Simulation summary

At the r2SCAN+U level, K4AcPu3O12 in C2/m shows an energy of formation of -2.70 eV per atom.

At the DFT (r2SCAN) level, Y2ZrZn in P4/mmm shows an energy of formation of -0.12 eV per atom.

At the DFT (r2SCAN) level, AsVO4 in I41/amd shows an energy of formation of -1.74 eV per atom.

At the DFT (r2SCAN) level, Mn2GeS4 in Fd-3m shows an energy of formation of -0.74 eV per atom.

At the r2SCAN+rVV10 level, GaSnSbSe5 in P3m1 shows an energy of formation of -0.42 eV per atom.

According to r2SCAN+rVV10, C12H17MnN3 in P-1 has an energy of formation of -0.07 eV per atom.

According to DFT (r2SCAN), Mn2Pd2Pt in Immm has an energy of formation of -0.54 eV per atom.

At the r2SCAN+U level, PuVO3 in P21/c shows an energy of formation of -3.09 eV per atom.

At the DFT (r2SCAN) level, EuBe2(BO3)2 in Fddd shows an energy of formation of -2.90 eV per atom.

According to r2SCAN0, Ba3La4O9 in R3 has an energy of formation of -3.33 eV per atom.

At the DFT (PBEsol) level, Sc4NSe3 in Cmmm shows an energy of formation of -1.70 eV per atom.

According to DFT (LDA), YSc2InN4 in Pmmm (remark: doubtful: it includes the strain energy of another functional's geometry) has an energy of formation of -1.59 eV per atom.

According to hybrid DFT (HSE06), ZrSnN2 in R3m has an energy of formation of -0.64 eV per atom.

According to rVV10, NbTiMoO6 in P3m1 has an energy of formation of -2.31 eV per atom.

At the r2SCAN+rVV10 level, Cs3AgMg2Br8 in P-3m1 shows an energy of formation of -1.66 eV per atom.

At the r2SCAN+U level, Ca6MnO8 in Fm-3m shows an energy of formation of -3.04 eV per atom.

According to PET-OMat-S (machine-learned potential), KZnP in P-6m2 has an energy of formation of -0.46 eV per atom.

At the DFT (r2SCAN) level, AgGeSiP3 in Cm shows an energy of formation of -0.08 eV per atom.

According to r2SCAN+rVV10, Rb3Ce3ThSe8 in R-3m has an energy of formation of -2.00 eV per atom.

At the OFR2 level, ScCuAgAl3 in P63/mmc (remark: doubtful: it includes the strain energy of another functional's geometry) shows an energy of formation of -0.27 eV per atom.

According to r2SCAN+U, Ag8Mn7PoF48 in P1 has an energy of formation of -2.06 eV per atom.

At the hybrid DFT (HSE06) level, SiSe2 in I-4 shows an energy of formation of -0.52 eV per atom. As measured, SiSe2 (phase not stated) has a formation enthalpy of -0.6136 eV/atom (single crystal, 298.15 K, fluorine combustion calorimetry).

At the DFT (r2SCAN) level, ScZr2Al3 in Imma shows an energy of formation of -0.47 eV per atom.

According to hybrid DFT (HSE06), Cs2RbTaS2Se2 in P2 has an energy of formation of -1.32 eV per atom.